compound, symmetry, functional, electronic specific heat coefficient Cel/T [mJ/(mol K²)]
CoNi, R-3m, PBEsol+DMFT, 32.20
Rh-Al compound RhAl3, Cmcm, PBEsol+DMFT, 3.528